DFT results

- C₄H₁₄MoN₂S₄ (space group P1̄): r2SCAN+rVV10 nearest neighbours (N–H) 1.03 Å, nearest neighbours (H–C) 1.09 Å, nearest neighbours (Mo–S) 2.18 Å